Computed values

Within HSE06 with spin–orbit coupling, p-type carriers in triclinic Y₆NiBr₁₀ [P1̄] is found to have a peak thermoelectric power factor per relaxation time at 300 K of 7.7 ×10¹⁰ W/(m K² s), a peak thermoelectric power factor per relaxation time at 600 K of 12 ×10¹⁰ W/(m K² s) and a peak thermoelectric power factor per relaxation time at 900 K of 13 ×10¹⁰ W/(m K² s).
Within rev-vdW-DF2, orthorhombic SrAcRh [Pmmn] is found to have an interlayer slip barrier per unit area of 16.22 meV/Å^2 and a sliding barrier ΔE_slide (larger value if there are two inequivalent gaps) of 16.22 meV/Å^2.
tetragonal Rb₃Sb₂OCl₁₀ [I4/mmm] was studied in r2SCAN+rVV10, where its Im ε_inter at ħω = 3 eV equals 0.49 and its Im ε_inter at ħω = 5 eV equals 0.89.
The (10-10) surface of Pt2In3 [P-3m1] was studied in r2SCAN, where its vacuum work function equals 4.31 eV.
Within r2SCAN, monoclinic Fe₂Co₅ [C2/m] is found to have a ΔEf of -0.12 eV per atom.
R-3m KSmS2(10-14) on Pm-3m BaSnO3(110) was studied in r2SCAN+rVV10 with HSE06 band edges (remark: 4f levels left out), where its valence-band offset (KSmS₂ minus BaSnO₃) equals 2.26 eV and its conduction-band offset (KSmS₂ minus BaSnO₃) equals 2.76 eV.
The neutral molybdenum vacancy (V_Mo) in cubic MoAl₁₂ [Im3̄] (Mo-rich limit) was studied in r2SCAN, where its E_f (unrelaxed) equals 2.73 eV and its ΔM_tot equals 0.0 Bohr magnetons.
T1-pentamolybdenum trisilicide was studied in r2SCAN, where its average on-site harmonic force constant for molybdenum equals 225 N/m and its average on-site harmonic force constant for silicon equals 204 N/m.
tetragonal CaPdAuGa₂ [I4̄m2] was studied in r2SCAN, where its width of the energy range where the principal components of Re ε differ in sign equals 0.00 eV and its mean ε2 over 800–2500 nm (interband only, no Drude term) equals 36.
Within r2SCAN+rVV10 shifted to the HSE06 gap, monoclinic C₁₂H₁₄N₂O₆S [C2/c] is found to have a RI (long-wavelength limit) of 1.69, an electronic dielectric constant of 2.86, an index of refraction at 589 nm of 1.72, a Δn(λ → ∞) of 0.262, a refractive-index anisotropy at 589 nm of 0.292 and an Abbe number (νd) of 30.
orthorhombic cadmium(II) sulfide [Pmmn] (T = 300 K) was studied in r2SCAN+rVV10, where its v_median of heat carriers along the axis of largest κ equals 1.2 km/s and its median heat-carrier lifetime in the most thermally conductive direction equals 17 ps.
triclinic Tl₂GaTiCl₆ [P1̄] was studied in r2SCAN+U+rVV10, where its Ti-projected spin moment magnitude from a calculation with spin-orbit coupling equals 0.83 Bohr magnetons and its total spin moment (SOC included) equals 1.00 μB per formula unit.